First-principles data

## PtVO4 [I4_1md, #109]
r²SCAN results
volume: 10 Å^3/atom

## Al3GaP4S12Se4 [P1, #1], -1% biaxial strain in the (001) plane
GGA-PBEsol results
volume: 23 Å^3/atom

## Nb2InO6 [C2/m, #12], at 8 GPa
r²SCAN results
volume: 12 Å^3/atom

## BaZrWN4 [I-4, #82]
r²SCAN results
volume: 21 Å^3/atom

## Mg3Y6Cu2Ni [Cmmm]
r²SCAN+rVV10 results
volume: 24 Å^3/atom

## Pd2PtCu [Cmmm, #65]
r²SCAN results
volume: 14 Å^3/atom

## NpBPO [Pmc21]
r²SCAN results
volume: 17 Å^3/atom

## Mn2Pt9Bi [P4/mmm]
r²SCAN results
volume: 16 Å^3/atom